Simulation summary

## HfCuGe$_2$ (P4/nmm, No. 129)
r2SCAN meta-GGA results
heat of formation: -0.4 eV/atom

## WAl$_3$B$_8$ (P6/mmm, No. 191)
r2SCAN meta-GGA results
heat of formation: -0.1 eV/atom

## HfTiN$_2$ (P4/mmm, No. 123), superlattice period 1 + 1
DFT (PBEsol) results
heat of formation: -1.9 eV/atom

## SrNiO$_2$ (Cmcm, No. 63)
DFT (PBE) results
heat of formation: -1.8 eV/atom